Compound & Theory & Valence band discontinuity ΔEv (positive if higher in SrS) [eV] & Conduction band discontinuity ΔEc (positive if higher in SrS) [eV] \\
\hline
cubic strontium sulfide (100)/tetragonal hafnium oxide (100) heterostructure & r2SCAN+rVV10 with HSE06 band edges & 1.64 & -1.24 \\